DFT results

L12 Ni3In
functional: r²SCAN
V/N: 13 Å3/atom

Sr3TcN3 [R-3]
functional: r²SCAN
absorptance averaged over the solar spectrum in the opaque limit: 71 %
luminous transmittance of a 10 nm thick film: 67 %
bandwidth of hyperbolic dispersion: 0.00 eV
avg. Im ε_inter for λ from 800 to 2500 nm: 9.7

TbAl2Si2 [P-3m1]
functional: r²SCAN
electric field gradient V_zz at Al: -0.20 ×10²¹ V/m²
Al quadrupolar asymmetry parameter η_Q: 0.00
magnitude of the Al quadrupole coupling constant: 0.703 MHz
position of the highest-frequency peak in the aluminum NQR spectrum: 0.211 MHz
electric field gradient V_zz at Si: -0.51 ×10²¹ V/m²
Si quadrupolar asymmetry parameter η_Q: 0.00

CaMg2Pd2 [I4/mmm]
functional: r²SCAN
absorption cross section per unit volume of a small sphere in water from 400 to 700 nm: 29 μm²/μm³
absorption cross section per unit volume of a small sphere in water from 700 to 1350 nm: 4.3 μm²/μm³

Na4In3AsS8 [R-3m]
functional: r²SCAN
distance to the convex hull: 35 meV atom⁻¹
E_coh: 3.35 eV per atom
mass per unit volume: 3.83 g/cm3

NaO3 [Imm2]
functional: r²SCAN
mean Na Bader volume: 8.5 Å³
mean O Bader volume: 14.4 Å³

Sc2MgZrC [P4/mmm]
functional: r²SCAN
Sc 3d partial density of states at the Fermi level per eV per Sc atom: 0.77
Zr 4d partial density of states at the Fermi level per eV per Zr atom: 0.98
C 2p partial density of states at the Fermi level per eV per C atom: 0.061

Hg3AsO4 [P21/c]
functional: r²SCAN
m_e* (⊥ ab): 0.19 m0
electron m* (∥ b): 0.30 m0
electron mass parallel to the a-axis: 0.42 m0

AcAmN2 [R-3m]
functional: r²SCAN
absolute local spin moment on Am including SOC: 5.34 μ_B
absolute local spin moment on N including SOC: 0.23 μ_B
total spin magnetization with SOC: 5.77 μB per formula unit

Cd2HgSeTe2 [Cm]
functional: HSE
calculated energy band gap: 0.8 eV

Sb2OTe2 [C2/m]
functional: HSE06 + SOC
intrinsic S at T = 300 K (DOS scattering model): -302 μV/K
intrinsic S at T = 600 K (DOS scattering model): -286 μV/K
intrinsic S at T = 900 K (DOS scattering model): -258 μV/K

BaSr2In2O6 [I4/mmm]
functional: r²SCAN
electric field gradient V_zz at Ba: -16.0 ×10²¹ V/m²
Ba quadrupolar asymmetry parameter η_Q: 0.00
magnitude of the Ba quadrupole coupling constant: 91.5 MHz
position of the highest-frequency peak in the barium NQR spectrum: 45.7 MHz
electric field gradient V_zz at Sr: -9.16 ×10²¹ V/m²
Sr quadrupolar asymmetry parameter η_Q: 0.00

LaYRhGe [Amm2]
functional: r²SCAN
second-order elastic constant C44: 35.5 GPa
second-order elastic constant C55: 41.0 GPa
second-order elastic constant C66: 40.5 GPa

Ta2MoFe [P4/mmm]
functional: WC
DOS within ~0.4 eV of E_F: 0.714 states/eV per atom
spin polarization near the Fermi level: 15.05 %
largest atomic spin magnetic moment: 0.826 μ_B

ZnTi(BO3)2 [P21/c], 300 K
functional: r²SCAN
frequency below which phonons contribute 50% of κ_L: 81 cm^-1
frequency below which phonons contribute 90% of κ_L: 322 cm^-1

ScRh2IrB [P4/mmm]
functional: r²SCAN
second-order elastic constant C11: 432 GPa
second-order elastic constant C12: 114 GPa
second-order elastic constant C13: 119 GPa
second-order elastic constant C33: 487 GPa
second-order elastic constant C44: 92.1 GPa
second-order elastic constant C66: 78.2 GPa

MnSn2 [I4/mcm]
functional: r²SCAN
formation energy from the elements: 0.0 eV per atom
expt.: formation enthalpy -27.4 kJ/mol (tetragonal, 298 K)

Pd5ZnSb [P4/mmm]
functional: r²SCAN
ε_2 at 3 eV excluding the intraband (Drude) term: 10
ε_2 at 5 eV excluding the intraband (Drude) term: 4.7

BaFe2Nb4O14 [P-1]
functional: r²SCAN+U
second-order elastic constant C24: -4.4 GPa
second-order elastic constant C25: 2.2 GPa
second-order elastic constant C26: 2.6 GPa
second-order elastic constant C34: -16.9 GPa
second-order elastic constant C35: 9.2 GPa
second-order elastic constant C36: 3.7 GPa

CdSbS2Br [C2/m]
functional: r²SCAN + SOC
S (undoped, highest-σ direction, 900 K): -742 μV/K
zero-doping Seebeck coefficient at 900 K in the second most conductive principal direction: 507 μV/K
undoped Seebeck coefficient along the third-best conducting direction at 900 K: -365 μV/K

Na2Ni2RuO6 [C2/m]
functional: r²SCAN+U
distance between the nearest ruthenium and oxygen atoms: 1.95 Å
distance between the nearest nickel and oxygen atoms: 1.97 Å
distance between the nearest sodium and oxygen atoms: 2.34 Å

Ba6Au5Ge [Cmmm]
functional: r²SCAN
absorption cross section per unit volume of a small sphere in water from 400 to 700 nm: 32 μm²/μm³
absorption cross section per unit volume of a small sphere in water from 700 to 1350 nm: 8.0 μm²/μm³

HfZrO4 [Pc], Mg on Hf's site next to W on Hf's site, an ordered alloy
functional: HSE
metastable E(4-/3-) - E_VBM: 5.32 eV
metastable E_CBM - E(4-/3-): 0.26 eV

TaB2(0001) [P6/mmm]/Ta2O5(100) [C2/c]
functional: r²SCAN+rVV10 with HSE06 band edges
remark: this method failed a lab check: a barrier's change between two metals on one substrate
Schottky barrier Φ_n: 0.73 eV
Schottky barrier Φ_p: 3.95 eV

film of Ir(111) [Fm-3m] on SrMg2Sb2(0001) [P-3m1]
functional: r²SCAN+rVV10
shortest interatomic distance across the interface: 2.66 Å
potential step due to the interface dipole: 2.57 eV

WBO3 [P63/m]
functional: r²SCAN+U
net spin moment: 0.0 μ_B/atom

TaCoRuIr [Pmmm]
functional: r²SCAN
magnetic transition temperature (MFA): 367 K
magnon bandwidth: 323 meV

CdAl4As4Se [Imm2]
functional: r²SCAN
formation energy from the elements: -0.6 eV per atom

CaAu2ZnGa2 [P-3m1]
functional: r²SCAN
Ca 3d partial density of states at the Fermi level per eV per Ca atom: 0.38
Au 5d partial density of states at the Fermi level per eV per Au atom: 0.081
Zn 3d partial density of states at the Fermi level per eV per Zn atom: 0.008
Ga 4s partial density of states at the Fermi level per eV per Ga atom: 0.042
Ga 4p partial density of states at the Fermi level per eV per Ga atom: 0.45

Ba3Te4O11 [P-1]
functional: r²SCAN
root mean square displacement (RMSD) of O along the crystallographic a axis at 298 K: 0.145 Å
O rms displacement from equilibrium along b, ⟨u_b²⟩^(1/2), at 298 K: 0.144 Å
√⟨u_c²⟩ of O at 298 K: 0.148 Å

Ni2Sn5 [C2/c]
functional: r²SCAN
calculated energy band gap: 0.0 eV

LaLuScAg3 [I4/mmm]
functional: r²SCAN+SOC
DOS within ~0.4 eV of E_F: 0.824 states/eV per atom